V2CrS4 (P-1, no. 2) by HSE06 -> largest spin moment on one atom 2.780 μB
Fe2LuSi2 (I4/mmm, no. 139), (100) surface, 5.8 Å thin film by HSE06 (remark: doubtful: it includes the strain energy of another functional's geometry) -> surface energy 1.26 J/m2
Mo3Ni2O8 (P63mc, no. 186) by r2SCAN+U -> percent change of axes for 1 percent of volume (a) 0.26, percent change of axes for 1 percent of volume (c) 0.48
PtSiSb (P21/c, no. 14), T = 600 K by r2SCAN -> lattice thermal conductivity (a) 9.1 W/(m K), lattice thermal conductivity (b) 12 W/(m K), lattice thermal conductivity (c) 10 W/(m K)